1. Ni2 Rh1 Ta2 [P4/mbm, tetragonal]: r2SCAN meta-GGA permittivity at 633 nm (ε1) 11, permittivity at 633 nm (ε2) 19
2. S1 Sc4 W3 [Cmmm, orthorhombic]: HISS density of states within about 0.2 eV of the Fermi level 0.380 states/eV per atom
3. F6 Rh1 Sc1 [R-3, rhombohedral], Rh interstitial: r2SCAN with HSE06 band edges unpaired electrons (charge +3) 0.00, unpaired electrons (charge +2) 1, unpaired electrons (charge +1) 2, unpaired electrons (charge 0) 1, unpaired electrons (charge -1) 0.00
4. Ba2 Ga7 Zn1 [P-4m2, tetragonal]: r2SCAN with the coupling to phonons Sommerfeld coefficient γ in r2SCAN, with any correction for spin-orbit coupling 7.78 mJ/(mol K²)
5. Ca2 In1 Mg3 [R-3m, rhombohedral]: r2SCAN meta-GGA quadrupole coupling size (Mg) 1.51 MHz, highest NQR line (Mg) 0.447 MHz, field gradient Vzz (In) 3.38 ×10²¹ V/m², field gradient's asymmetry (In) 0.00, quadrupole coupling size (In) 63.0 MHz, highest NQR line (In) 10.5 MHz
6. Ag1 Al1 Ge1 S4 [I-4, tetragonal], electrons: HSE06+SOC Seebeck coefficient at 600 K (doping 1e+18 per cm³) -717 μV/K, Seebeck coefficient at 600 K (doping 1e+19 per cm³) -520 μV/K, Seebeck coefficient at 600 K (doping 1e+20 per cm³) -327 μV/K, Seebeck coefficient at 600 K (doping 1e+21 per cm³) -151 μV/K
7. B6 Ba7 O18 Sc1 [R-3, rhombohedral]: r2SCAN meta-GGA (remark: without LO-TO splitting) highest zone-center phonon frequency 1242 cm⁻¹
8. B1 O9 V5 [Cmc21, orthorhombic]: HSE06 hybrid DFT calculated band gap 2.62 eV
9. orthorhombic silicon diphosphide [Pbam, orthorhombic]: r2SCAN+rVV10 energy above hull 23 meV/atom, cohesive energy 4.12 eV/atom, density 2.41 g/cm³
10. Ca1 Cu2 Mg1 [R-3m, rhombohedral]: r2SCAN meta-GGA (remark: metallic, and in good metals electrons carry most of the heat) bulk over shear modulus 2.32, longitudinal sound speed 4.27 km/s, transverse sound speed 2.23 km/s, mean sound speed 2.49 km/s, Debye temperature 270 K, minimum lattice thermal conductivity 0.64 W/(m K)
11. amorphous silicon-carbon-nitrogen-hydrogen (29 at.% Si, 32 at.% C, 26 at.% N and 13 at.% H, 2.337 g/cc): r2SCAN+rVV10 (remark: a learned potential made the glass; this method failed its lab check; its conductivities tend to be low) Allen-Feldman thermal conductivity (100 K) 0.407 W/(m K), Allen-Feldman thermal conductivity (150 K) 0.642 W/(m K), Allen-Feldman thermal conductivity (200 K) 0.818 W/(m K), Allen-Feldman thermal conductivity (250 K) 0.943 W/(m K), Allen-Feldman thermal conductivity (400 K) 1.15 W/(m K), Allen-Feldman thermal conductivity (500 K) 1.21 W/(m K)
12. Al3 Ca2 F3 O12 Sr7 [P1, triclinic]: r2SCAN meta-GGA mean Bader basin volume (Sr) 15.7 Å³, mean Bader basin volume (Ca) 11.6 Å³, mean Bader basin volume (Al) 3.5 Å³, mean Bader basin volume (O) 15.6 Å³, mean Bader basin volume (F) 12.6 Å³
13. As1 Au1 Zr4 [P4/mcc, tetragonal], (101) surface plane, thickness t = 8.4 Å: r2SCAN+SOC (remark: doubtful: it includes the strain energy of another functional's geometry) surface energy 1.64 J/m²
14. ilmenite CdSnO3 [R-3]: r2SCAN+D3(BJ)-ATM volume 12.9 Å³ per atom
15. Pb2 Rb2 S1 Te2 [C2/m, monoclinic]: PBE0 calculated band gap 2.05 eV
16. Ni4 Pt1 Rh1 [P4/mmm, tetragonal]: r2SCAN+SOC orbital moments (spins along a, Pt) 0.096 μB
17. zinc gallate spinel, Cl replacing O, defect formation energy minimized over growth conditions: r2SCAN with HSE06 band edges (remark: further charges may be stable) formation energy with Fermi level at valence band top (charge +1) -1.43 eV, formation energy with Fermi level at valence band top (charge 0) 2.94 eV
18. β-silicon nitride, under +3.38% shear between [0001] and [11-20]: r2SCAN meta-GGA lowest optical phonon at the zone centre (negative if imaginary) 185.2 cm⁻¹
19. Cs2Pt3USe6 [Fmmm]: r2SCAN+rVV10 formation energy -1.04 eV per atom
20. Cu1 F1 O3 Ru1 [P-1, triclinic]: r2SCAN meta-GGA electron mass (at 2° from a) 0.62 m_e, electron mass (at 15° from [011]) 2.7 m_e, electron mass (at 20° from the normal to the ab plane) 5.4 m_e
21. N4 O1 Ti5 [Immm, orthorhombic]: r2SCAN meta-GGA elastic constant (C11) 501 GPa, elastic constant (C12) 128 GPa, elastic constant (C13) 208 GPa, elastic constant (C22) 597 GPa, elastic constant (C23) 129 GPa, elastic constant (C33) 492 GPa
22. Al1.75Y0.25O3 [R-3c], random alloy: HSE06 hybrid DFT calculated band gap 6.84 eV
23. hexagonal diamond silicon [P63/mmc, hexagonal], absolute temperature 300 K: r2SCAN meta-GGA lattice thermal conductivity (a) 130 W/(m K), lattice thermal conductivity (b) 130 W/(m K), lattice thermal conductivity (c) 110 W/(m K) [experiment: Si (diamond, Fd-3m): thermal conductivity 1.5 W/(cm K), or 150 W/(m K)]
24. Mn1 Ru4 Si3 [I4/mmm, tetragonal]: r2SCAN meta-GGA net magnetic moment 0.00 μB per atom
25. Ba2 O5 Sc2 [Pnma, orthorhombic]: r2SCAN meta-GGA bulk modulus 108 GPa
26. nickel nitrate (Ni(NO3)2) [Pa-3, cubic]: r2SCAN+U shear modulus 18.6 GPa, Young's modulus 50.2 GPa, Poisson ratio 0.35, density 2.98 g/cm³, hydrostatic bulk modulus 54.9 GPa, universal anisotropy index 1.4
27. Pd8Au [I4/mmm]: r2SCAN meta-GGA interband ε2 (3 eV) 9.5, interband ε2 (5 eV) 4.9
28. Bi1 H2 O6 Re1 [P1, triclinic]: r2SCAN meta-GGA calculated band gap 2.64 eV
29. Mn4Pd3Pt [P4/mmm]: HISS (remark: not the ground state) calculated band gap 0.00 eV
30. La3 Mg1 Pt1 [C2/m, monoclinic]: r2SCAN meta-GGA field gradient Vzz (Mg) -0.36 ×10²¹ V/m², field gradient's asymmetry (Mg) 0.30, quadrupole coupling size (Mg) 1.71 MHz, highest NQR line (Mg) 0.506 MHz
31. Er1 Fe2 Si2 [I4/mmm, tetragonal], (100) surface plane, thickness t = 7.8 Å: DFT (PBEsol) (remark: doubtful) density of states within about 0.2 eV of the Fermi level 2.167 states/eV per atom
32. Fm-3m Pt(110) on Fd-3m La2Zr2O7(110): r2SCAN+rVV10 (remark: this method failed a lab check: work of separation) work of separation 1.29 J/m²